Calculated properties

NaTlPuBr6 in P-31c
functional: r²SCAN+U
mean Bader basin volume (Na): 9.8 Å³
mean Bader basin volume (Tl): 34.3 Å³
mean Bader basin volume (Pu): 19.3 Å³
mean Bader basin volume (Br): 43.2 Å³

ZrTiN2 in R-3m, (0001) surface, ending in half a plane of Ti over N
functional: DFT (r2SCAN)
work function: 3.67 eV

KCdSbCl6 in P312
functional: DFT (r2SCAN)
r2SCAN gap without the coupling: 3.73 eV

Na4ZnP6O18·6H2O in P-1
functional: DFT (r2SCAN)
field gradient Vzz (Zn): 1.85 ×10²¹ V/m²
field gradient's asymmetry (Zn): 0.49
quadrupole coupling size (Zn): 5.46 MHz
highest NQR line (Zn): 1.57 MHz